First-principles data

formula	symmetry	method	remark	total magnetic moment [μB/formula unit]
cerium nickel silicide CeNi₅Si₂	No. 71	DFT-r2SCAN	-	0.00
intermetallic Fe₂Co₃PtNi₂	No. 25	DFT-HSE06	doubtful: it relaxed to a cell whose proportions differ from the given one's by over 8%; another spin order may be lower	14.54
Li₅Te₂Cl	No. 44	HSEsol	-	0.00
nickel rhodium tin telluride NiRhSnTe	No. 11	DFT-r2SCAN	-	0.00